Ge2SnSSe5 (Cm); r2SCAN+D3(BJ); unit-cell volume (Z = 2) 424.6 Å³
AuCu3 (I4/mmm); r2SCAN+D3(BJ); unit-cell volume (Z = 2) 102.1 Å³
F₇KO₄Re₂ (P2/c); r2SCAN+rVV10; unit-cell volume 383.0 Å³; number of formula units Z 2
CsF₆Sb (R-3); PBE; unit-cell volume (hexagonal axes) 454.9 Å³; number of formula units Z 3
Nb₂TaTi (F-43m); BEEF-vdW; unit-cell volume 286.6 Å³; number of formula units Z 4
Au₂Ge₂Y (I4/mmm); HSE06; unit-cell volume (10 atoms) 197.2 Å³
HfTiO4 (I41md); TPSS; unit-cell volume (24 atoms) 278.7 Å³
I₆PdRa (R-3m); PET-MAD-S 1.6 (machine-learned potential); unit-cell volume (hexagonal axes) 937.8 Å³; number of atoms in the cell 24
Hf3Zr2Pb2C4 (R-3m); r2SCAN; unit-cell volume (hexagonal axes, 33 atoms) 543.2 Å³
Bi₁₁In₂₀RuSe₄₈ (P1); r2SCAN+rVV10; unit-cell volume 2276 Å³; number of formula units Z 1; volume per atom 28.45 Å³
rock-salt CaO (Fm-3m); PBEsol; unit-cell volume 108.9 Å³; number of formula units Z 4
CoNiPtSi₃ (Pmm2); mBEEF; unit-cell volume 79.06 Å³; number of atoms in the cell 6; volume per atom 13.18 Å³